DFT results

| crystal | space group | method | remark | ΔH$_f$ [eV per atom] | experimental value |
|---|---|---|---|---|---|
| CuGa2Al | P21/m | r²SCAN | - | 0.0 | - |
| S$_3$Se$_3$Sn$_4$Te$_2$ | Pm | MACE-MPA-0 (machine-learned potential) | doubtful: it includes the strain energy of another functional's geometry | -0.3 | - |
| Au$_2$ScSn | I4/mmm | r2SCAN+SOC | - | -0.6 | - |
| Se$_2$SnTe$_3$Y$_6$ | C2/m | r2SCAN+rVV10 | - | -1.6 | - |
| As$_2$Be | C2/c | r²SCAN | - | -0.2 | - |
| Dy$_3$ErS$_8$Tl$_4$ | R-3m | r2SCAN+rVV10 | - | -1.7 | - |
| Sc4ZrN5 | Immm | r²SCAN | - | -2.2 | - |
| O$_6$TeW | P6/mmm | r²SCAN | - | -1.6 | - |
| Ga$_8$Mn$_4$Zr | I4/mmm | r²SCAN | - | -0.2 | - |
| CrTiO4 | P21/c | r²SCAN | - | -2.7 | - |
| Cl$_6$In$_2$LaRb | R3 | SevenNet-l3i5 (machine-learned potential) | - | -1.7 | - |
| PuRb$_2$SbTe$_4$ | P2/m | r2SCAN+rVV10 | - | -1.0 | - |
| Be2SiC2 | P42/nmc | r²SCAN | - | -0.1 | - |
| AlInSn$_2$ | P4/mmm | r²SCAN | - | 0.2 | - |
| khatyrkite (Al$_2$Cu) | - | B3LYP | - | -0.2 | formation enthalpy = -40.2 kJ/mol, or -0.139 eV/atom (θ) |
| Al$_2$Mo | P4/mmm | HSE06 | doubtful: it includes the strain energy of another functional's geometry | -0.1 | - |